compound & symmetry & functional & result \\
\hline
Hf2CoCuSn2 & P3m1 & r2SCAN & unit-cell volume (6 atoms) 109.4 Å³ \\
AuNi2Sn & Ama2 & SevenNet-l3i5 (machine-learned potential) & unit-cell volume 244.1 Å³; number of formula units Z 4 \\
Ba2Si3O8 & P21/c & r2SCAN & volume of the conventional unit cell 822.6 Å³; number of atoms in the cell 52 \\
RbBaCuC4 & #160 & HSE06 & conventional cell volume (hexagonal axes) 542.4 Å³; number of formula units Z 3 \\